{"compound": "CrRu3", "space_group": "Pmm2", "method": "PBEsol", "cell volume [Å³]": 51.50, "number of atoms in the cell": 4}
{"compound": "Li10Sc3TeI17", "space_group": "I-4c2", "method": "r²SCAN", "cell volume [Å³]": 3933, "number of formula units Z": 4, "volume per atom [Å³]": 31.72}